Calculated properties

Y2ScSbO7 (space group Imma) was studied in r²SCAN shifted to the HSE06 gap, where its refractive index at 589 nm (along a) equals 1.98, its refractive index at 589 nm (along b) equals 1.97 and its refractive index at 589 nm (along c) equals 1.97.

Within r²SCAN+U shifted to the HSE06 gap, CsIn2WF8 (space group P-1) is found to have a refractive index at 589 nm (at 4° from c) of 0.74, a refractive index at 589 nm (at 22° from b) of 1.75 and a refractive index at 589 nm (at 26° from a) of 1.76.

Within r²SCAN shifted to the HSE06 gap, KNp(AsO4)2 (space group C2/m) is found to have a refractive index at 589 nm (at 34° from a) of 1.81, a refractive index at 589 nm (along b) of 1.82 and a refractive index at 589 nm (at 35° from c) of 1.90.

KLa2GaO5 (space group I4/mcm) was studied in r²SCAN shifted to the HSE06 gap, where its refractive index at 589 nm (across c) equals 1.97 and its refractive index at 589 nm (along c) equals 1.92.

Within r²SCAN+rVV10 shifted to the HSE06 gap, Cs2SnBrCl3 (space group I4mm) is found to have a refractive index at 589 nm (across c) of 2.57 and a refractive index at 589 nm (along c) of 1.93.

Rb2NaGaAs2 (space group Ibam) was studied in r²SCAN+rVV10 shifted to the HSE06 gap, where its refractive index at 589 nm (along a) equals 3.17, its refractive index at 589 nm (along b) equals 3.26 and its refractive index at 589 nm (along c) equals 3.39.

vanadium dioxide (space group P21/c) was studied in r²SCAN+U shifted to the HSE06 gap, where its refractive index at 589 nm (at 31° from a) equals 2.99, its refractive index at 589 nm (along b) equals 3.26 and its refractive index at 589 nm (at 31° from c) equals 3.69. Measurements on VO2 (phase not stated) find a refractive index of 2.03 (at 1550 nm, metallic phase, above transition).

Ag3In2(AsO4)3 (space group C2/c) was studied in r²SCAN shifted to the HSE06 gap, where its refractive index at 589 nm (nearly perpendicular to the ab plane) equals 1.94, its refractive index at 589 nm (along b) equals 1.97 and its refractive index at 589 nm (at 3° from a) equals 2.00.

Within r²SCAN+rVV10 shifted to the HSE06 gap, Tl2CaO2 (space group R-3m) is found to have a refractive index at 589 nm (across c) of 2.99 and a refractive index at 589 nm (along c) of 2.80.

Within r²SCAN shifted to the HSE06 gap, CaCeFeN3 (space group P21/m) is found to have a refractive index at 589 nm (at 33° from c) of 2.61, a refractive index at 589 nm (at 24° from b) of 3.09 and a refractive index at 589 nm (at 44° from a) of 3.22.

Within r²SCAN+rVV10 shifted to the HSE06 gap, BaAgP (space group I41md) is found to have a refractive index at 589 nm (across c) of 3.77 and a refractive index at 589 nm (along c) of 4.73.

Y2NiTiO6 (space group R3) was studied in r²SCAN+U shifted to the HSE06 gap, where its refractive index at 589 nm (across c) equals 2.17 and its refractive index at 589 nm (along c) equals 2.12.

Within r²SCAN shifted to the HSE06 gap, Zn4MnSe5 (space group R3m) is found to have a refractive index at 589 nm (across c) of 2.62 and a refractive index at 589 nm (along c) of 2.60.

InGaTiF6 (space group C2) was studied in r²SCAN+U shifted to the HSE06 gap, where its refractive index at 589 nm (at 38° from c) equals 1.85, its refractive index at 589 nm (along b) equals 1.87 and its refractive index at 589 nm (at 46° from a) equals 1.94.

AgNi3(HPO4)2(PO4) (space group C2/c) was studied in r²SCAN+U shifted to the HSE06 gap, where its refractive index at 589 nm (nearly perpendicular to the ab plane) equals 1.75, its refractive index at 589 nm (at 6° from a) equals 1.77 and its refractive index at 589 nm (along b) equals 1.79.

Li2SrCaBi2 (space group P-3m1) was studied in r²SCAN+rVV10 shifted to the HSE06 gap, where its refractive index at 589 nm (across c) equals 4.28 and its refractive index at 589 nm (along c) equals 4.14.

C10H10BrF6N2P (space group P21/c) was studied in r²SCAN+rVV10 shifted to the HSE06 gap, where its refractive index at 589 nm (at 28° from c) equals 1.53, its refractive index at 589 nm (along b) equals 1.71 and its refractive index at 589 nm (at 26° from a) equals 1.90.

Within r²SCAN shifted to the HSE06 gap, NaCN2H (space group Pbcm) is found to have a refractive index at 589 nm (along a) of 1.55, a refractive index at 589 nm (along b) of 1.98 and a refractive index at 589 nm (along c) of 1.48.

Within r²SCAN+rVV10 shifted to the HSE06 gap, Rb2USe3S (space group Immm) is found to have a refractive index at 589 nm (along a) of 1.73, a refractive index at 589 nm (along b) of 1.96 and a refractive index at 589 nm (along c) of 2.56.

Cs2LiPS4 (space group P-1) was studied in r²SCAN+rVV10 shifted to the HSE06 gap, where its refractive index at 589 nm (at 27° from b) equals 2.02, its refractive index at 589 nm (at 54° from a) equals 2.03 and its refractive index at 589 nm (at 48° from c) equals 2.03.

Within r²SCAN+rVV10 shifted to the HSE06 gap, SrAuSbTe3 (space group P21/m) is found to have a refractive index at 589 nm (at 42° from a) of 4.69, a refractive index at 589 nm (along b) of 4.83 and a refractive index at 589 nm (at 31° from c) of 5.05.

Within r²SCAN+U+rVV10 shifted to the HSE06 gap, PbCrSn2Cl8 (space group P-1) is found to have a refractive index at 589 nm (at 28° from a) of 2.01, a refractive index at 589 nm (at 39° from b) of 2.06 and a refractive index at 589 nm (at 35° from c) of 2.10.

Within r²SCAN shifted to the HSE06 gap, NaTlRaO3 (space group C2/c) is found to have a refractive index at 589 nm (at 5° from a) of 2.13, a refractive index at 589 nm (nearly perpendicular to the ab plane) of 2.18 and a refractive index at 589 nm (along b) of 2.24.

NaCu(SO4)2 (space group C2/m) was studied in r²SCAN shifted to the HSE06 gap, where its refractive index at 589 nm (at 29° from c) equals 2.73, its refractive index at 589 nm (at 31° from b) equals 3.31 and its refractive index at 589 nm (at 41° from a) equals 3.58.